DFT results

- C6H16Ag2Br4N2 in P21/c: r2SCAN+rVV10 bulk modulus divided by modulus of rigidity 2.46, compressional wave velocity 2.92 km/s, vt 1.50 km/s, mean acoustic wave velocity 1.68 km/s, ΘD 221 K, minimum lattice thermal conductivity 0.64 W m⁻¹ K⁻¹
- chalcopyrite AgInS2 in I-42d, Hg replacing In, substitution level 1/10: MS2 (remark: doubtful: it includes the strain energy of another functional's geometry) ΔE_sub 2.03 eV
- NpPu2N3 in Immm: r²SCAN Np spin moment magnitude (with SOC) 2.51 Bohr magnetons, Pu spin moment magnitude (with SOC) 4.03 Bohr magnetons
- SrMn2As2 in I4/mmm, at 300 K: r²SCAN frequency at 50% cumulative lattice thermal conductivity for 100 nm grains 69 cm-1, frequency at 90% cumulative lattice thermal conductivity for 100 nm grains 196 cm-1
- monoclinic CdS2Se2Zn3 in Pm: HISS calculated band gap 2.94 eV
- hexagonal H9ReSr in P63/mmc: r²SCAN mean Bader charge on strontium atoms 1.64 e, mean Bader charge on rhenium atoms 1.26 e, mean Bader charge on hydrogen atoms -0.32 e
- tetragonal Ga2Rh3Zn in P4/mmm: r²SCAN plasma frequency ωp 5.00 eV, root-mean-square Fermi velocity 7.80 ×10⁵ m/s, ρ0 × λ 17.4 ×10⁻¹⁶ Ω m², lowest Drude plasma frequency 4.64 eV, highest plasma frequency ωp in any direction 5.17 eV, resistivity × MFP along the best axis 16.3 ×10⁻¹⁶ Ω m²
- tetragonal Cs2HgSe2 in I4/mmm: HSEsol formation energy -0.99 eV per atom
- CsKPdF6 in P3m1: r²SCAN mean Bader charge on cesium atoms 0.95 e, mean Bader charge on potassium atoms 0.92 e, mean Bader charge on palladium atoms 1.87 e, mean Bader charge on fluorine atoms -0.62 e
- cubic O3Sc2 in Ia-3, Sc vacancy, 8a (0, 0, 0): HSE (remark: further charges may be stable) trap level Et − Ev (+3/+2) 0.21 eV, trap depth Ec − Et (+3/+2) 5.50 eV, trap level Et − Ev (+2/+1) 0.75 eV, trap depth Ec − Et (+2/+1) 4.96 eV, trap level Et − Ev (+1/0) 1.33 eV, trap depth Ec − Et (+1/0) 4.39 eV
- monoclinic As2O8SrZr in C2/m, holes: r2SCAN+SOC (PF/τ)_max (300 K) 14 ×10¹⁰ W/(m K² s), (PF/τ)_max (600 K) 20 ×10¹⁰ W/(m K² s), (PF/τ)_max (900 K) 24 ×10¹⁰ W/(m K² s)
- monoclinic AgAu2Pd4 in C2, ordered Imm2 structure: r²SCAN volume per atom 16.0 Å^3/atom